DFT results

Calculations on Cd2TcI8 (space group C2/m) with r2SCAN+rVV10 yield a volume of the conventional unit cell (22 atoms) of 856.5 Å³.
Calculations on Zr2SiO3 (space group P-6m2) with DFT-PBE yield a cell volume (Z = 1) of 82.45 Å³ and a volume per atom of 13.74 Å³.
Calculations on TiGeO4 (space group P-421m) with rigid-ion Morse (force field) yield a unit-cell volume (12 atoms) of 119.0 Å³.
With DFT-PBEsol, we obtain for orthorhombic bismuth tantalate a conventional cell volume of 330.5 Å³ and a number of formula units Z of 4.
With DFT (r2SCAN), we obtain for silver chromate (space group Cmcm) a unit cell volume (Z = 4) of 386.8 Å³.
Calculations on antifluorite lithium selenide (space group Fm-3m) with rSCAN yield a conventional cell volume (Z = 4) of 215.8 Å³.
With r2SCAN+rVV10, we obtain for CrHo2O2S4 (space group Immm) a conventional cell volume of 345.1 Å³, a number of formula units Z of 2 and a volume per atom of 19.17 Å³.
With SOGGA, we obtain for Ga3Cu (space group P4_2/mnm) a cell volume (Z = 4) of 267.4 Å³.
With PET-OMat-S (machine-learned potential), we obtain for AlBNP (space group P3m1) a unit cell volume of 46.56 Å³, a number of atoms in the cell of 4 and a volume per atom of 11.64 Å³.
Calculations on CsCl-type AuMg with DFT (r2SCAN) yield a conventional cell volume (Z = 1) of 34.98 Å³ and a volume per atom of 17.49 Å³.
Calculations on AlPd3 (space group Pm-3m) with DFT (r2SCAN) yield a volume of the conventional unit cell of 58.04 Å³, a number of atoms in the cell of 4 and a volume per atom of 14.51 Å³.
Calculations on CuBa2O3 (space group Immm) with DFT (r2SCAN) yield a volume of the conventional unit cell (12 atoms) of 204.3 Å³.
Calculations on MoFePt2 (space group I4/mmm) with DFT (r2SCAN) yield a cell volume V (Z = 2) of 116.2 Å³.
Calculations on NbTaV2O8 (space group C222) with DFT-PBEsol yield a unit cell volume (24 atoms) of 287.4 Å³.
With DFT (r2SCAN), we obtain for BiScCl6 (space group P-31c) a cell volume of 489.3 Å³ and a number of formula units Z of 2.
With hybrid DFT (HSE06), we obtain for TiHf3C4 (space group Pm-3m) a unit cell volume of 95.49 Å³, a number of atoms in the cell of 8 and a volume per atom of 11.94 Å³.